DFT results

Q: What does DFT (LDA) give for NbMnIn (space group P6₃/mmc)?
A: The conventional cell volume is 95.49 Å³, the number of atoms in the cell is 6 and the volume per atom is 15.92 Å³.

Task: estimate the DFT-r2SCAN result for Lu₃GaC (space group Pm3̄m).
Answer: conventional cell volume (5 atoms) 103.7 Å³

Q: What does PET-MAD-S 1.6 (machine-learned potential) give for IrRh3Al12 (space group Imm2)?
A: The conventional cell volume is 488.1 Å³ and the number of atoms in the cell is 32.

Q: What does r2SCAN+U give for MgVSiO₅ (space group Cc)?
A: The conventional cell volume is 330.6 Å³ and the number of formula units Z is 4.

Task: estimate the r2SCAN+rVV10 result for La8ZnBi5 (space group I-4).
Answer: conventional cell volume (Z = 2) 933.2 Å³ and volume per atom 33.33 Å³

Task: estimate the DFT-r2SCAN result for GdZr4C4N (space group P4/nmm).
Answer: conventional cell volume (Z = 2) 270.4 Å³

Q: What does SevenNet-0 (machine-learned potential) give for Mg2ZnO3 (space group P-3m1)?
A: The conventional cell volume (6 atoms) is 58.99 Å³.

Task: estimate the DFT-PBEsol result for La₃UAs₄ (space group Pm3̄m).
Answer: conventional cell volume (Z = 1) 216.6 Å³ and volume per atom 27.07 Å³

Task: estimate the DFT-r2SCAN result for SrMgGe₄ (space group P6/mmm).
Answer: conventional cell volume 132.2 Å³ and number of atoms in the cell 6

Task: estimate the DFT-r2SCAN result for Ce₂ZrO₆ (space group P2₁/m).
Answer: conventional cell volume (18 atoms) 228.4 Å³

Q: What does DFT-HSE06 give for Ca6HfO8 (space group Cmmm)?
A: The conventional cell volume is 429.6 Å³ and the number of formula units Z is 2.

Q: What does DFT-PBEsol give for LiNaNb₂O₆ (space group Pmm2)?
A: The conventional cell volume (10 atoms) is 124.3 Å³ and the volume per atom is 12.43 Å³.

Task: estimate the HISS result for Sr₂TiPbO₆ (space group C2/m).
Answer: conventional cell volume (20 atoms) 258.1 Å³

Task: estimate the DFT-HSE06 result for ZrRhSb (space group F4̄3m).
Answer: conventional cell volume 245.7 Å³ and number of formula units Z 4

Task: estimate the PET-MAD-S 1.6 (machine-learned potential) result for Pt5Ge (space group C2/m).
Answer: conventional cell volume 185.5 Å³ and number of atoms in the cell 12

Q: What does DFT-PBE give for Cd₂ZnS₂Se (space group Imm2)?
A: The conventional cell volume (12 atoms) is 300.2 Å³.

Q: What does OFR2 give for Pt₄Cu₃Al (space group I4/mmm)?
A: The conventional cell volume (Z = 2) is 215.4 Å³ and the volume per atom is 13.46 Å³.

Q: What does revPBE give for RbNaHI (space group P4mm)?
A: The conventional cell volume is 150.9 Å³ and the number of formula units Z is 1.

Q: What does optB86b-vdW give for ReNi₂Si (space group Fm3̄m)?
A: The conventional cell volume (Z = 4) is 192.7 Å³.

Task: estimate the PET-OMAD-S+D3(BJ) (machine-learned potential) result for CdZnSe₂ (space group P3m1).
Answer: conventional cell volume 97.48 Å³ and number of formula units Z 1

Task: estimate the DFT-r2SCAN result for SrNi6Ga12 (space group R-3m).
Answer: conventional cell volume (hexagonal axes, Z = 3) 868.1 Å³

Q: What does GFN1-xTB (tight binding) give for Al₂InGaP₃Sb (space group Amm2)?
A: The conventional cell volume (16 atoms) is 374.8 Å³.

Q: What does PET-OMAD-S (machine-learned potential) give for hafnia (HfO₂) (space group Pa3̄)?
A: The conventional cell volume is 135.0 Å³ and the number of formula units Z is 4.

Task: estimate the r2SCAN+U+rVV10 result for CoSnNbO₆ (space group P4₂nm).
Answer: conventional cell volume (18 atoms) 194.0 Å³